crystal  symmetry  method  result
KAg2SbS4  I-42m  PBE  conventional cell volume 425.9 Å³; number of formula units Z 2
CaPd4As2  P42/mnm  r²SCAN  conventional cell volume (Z = 2) 242.5 Å³
Li2CdS2  P-4m2  HSEsol  conventional cell volume (5 atoms) 93.65 Å³
NiAl4Si  P4/mmm  PBEsol  conventional cell volume 97.43 Å³; number of atoms in the cell 6; volume per atom 16.24 Å³
K16Na16GeO3(TeO3)15  P3  r²SCAN  conventional cell volume 1736 Å³; number of atoms in the cell 96
Ca2GaTaO6  P2_1/c  r²SCAN  conventional cell volume 229.2 Å³; number of atoms in the cell 20
NaBiO2  P4mm  PBE+D3(BJ)  conventional cell volume (4 atoms) 60.66 Å³
PbMnCl6  Pmma  optB88-vdW  conventional cell volume (Z = 2) 432.3 Å³
RbPaSe3  Pm-3m  PBEsol  conventional cell volume (5 atoms) 161.8 Å³
famatinite Cu3SbS4  I-42m  HSEsol  conventional cell volume 303.3 Å³; number of atoms in the cell 16
Ge6HfSe8  R-3  r²SCAN+rVV10  conventional cell volume (hexagonal axes) 1171 Å³; number of formula units Z 3; volume per atom 26.02 Å³
Au3Pd  P6_3/mmc  vdW-DF3-opt1  conventional cell volume (Z = 2) 133.1 Å³
Mg4BAsSe4  Pca2_1  r²SCAN+rVV10  conventional cell volume 1549 Å³; number of formula units Z 8; volume per atom 19.36 Å³
ZrC  R-3m  LDA  conventional cell volume (hexagonal axes) 190.7 Å³; number of atoms in the cell 12
lithium hexafluorohafnate  P-31m  r²SCAN  conventional cell volume 97.65 Å³; number of formula units Z 1
TiTaMnPt  F-43m  r²SCAN  conventional cell volume (Z = 4) 240.6 Å³; volume per atom 15.04 Å³